DFT results

orthorhombic CoSe2 (Pnnm, No. 58)
functional: PBEsol+DMFT
Sommerfeld parameter γ: 11.739 mJ/(mol K²)
measured: CoSe2 (pyrite, Pa-3): Sommerfeld coefficient 18 mJ/(mol K²) (single crystal)

Ag3Au7Zn2 (P2/m, No. 10)
functional: r2SCAN
energy above hull (E_hull): 71 meV atom⁻¹
E_coh: 3.02 eV atom⁻¹
density of states at the Fermi level: 0.27 per eV per atom
band value of the electronic specific heat coefficient: 7.7 mJ/(mol K²)
D_calc: 14.38 g/cc
energy of formation including the spin-orbit interaction: -0.058 eV atom⁻¹

Ba3Sr3AgZn2 (P-62m, No. 189)
functional: r2SCAN
energy above hull (E_hull): 73 meV atom⁻¹
E_coh: 2.01 eV atom⁻¹
density of states at the Fermi level: 0.80 per eV per atom
band value of the electronic specific heat coefficient: 17.01 mJ/(mol K²)
D_calc: 4.14 g/cc

AgZnIn2 (R-3m)
functional: r2SCAN
energy above hull (E_hull): 98 meV atom⁻¹
E_coh: 2.24 eV atom⁻¹
density of states at the Fermi level: 0.29 per eV per atom
band value of the electronic specific heat coefficient: 2.76 mJ/(mol K²)
D_calc: 8.12 g/cc

CaMnO3 (Pnma)
functional: PBEsol, quasi-harmonic to first order, at constant pressure, with the electrons' part, if any
constant-pressure heat capacity at 300 K calculated with PBEsol: 98.5 J/(mol K)

YRhGa (Pnma)
functional: r2SCAN
isochoric heat capacity CV at T = 50 K: 27.3 J/(mol K)
isochoric heat capacity CV at T = 100 K: 54.9 J/(mol K)
isochoric heat capacity CV at T = 200 K: 68.7 J/(mol K)
isochoric heat capacity CV at T = 298 K: 72.0 J/(mol K)
isochoric heat capacity CV at T = 600 K: 74.1 J/(mol K)
isochoric heat capacity CV at T = 1000 K: 74.7 J/(mol K)

Cu15Si4 (I-43d)
functional: r2SCAN
isochoric heat capacity CV at T = 50 K: 118 J/(mol K)
isochoric heat capacity CV at T = 100 K: 276 J/(mol K)
isochoric heat capacity CV at T = 200 K: 403 J/(mol K)
isochoric heat capacity CV at T = 298 K: 439 J/(mol K)
isochoric heat capacity CV at T = 600 K: 466 J/(mol K)
isochoric heat capacity CV at T = 1000 K: 471 J/(mol K)

MgSnO2F2 (Pca21)
functional: r2SCAN, harmonic
DFT (r2SCAN) vibrational entropy at T = 298 K: 110.4 J/(mol K)
r2SCAN wavenumber of the highest optical mode at Γ excluding the non-analytical term: 757 cm^-1
largest imaginary phonon frequency (r2SCAN, given as negative, 0 if none): 0 cm^-1
r2SCAN-calculated lowest optical vibrational frequency at Γ (minus sign for imaginary modes): 127 cm^-1
r²SCAN mean phonon frequency: 349 cm^-1
r2SCAN ZPE: 65.0 meV atom⁻¹